Calculated properties

At the r²SCAN level, YWB4 (space group Pbam, orthorhombic) shows a specific heat at 300 K of 0.314 J/(g K).

According to r²SCAN, ZnIn2SnO6 (space group R3) has a specific heat at 300 K of 0.391 J/(g K).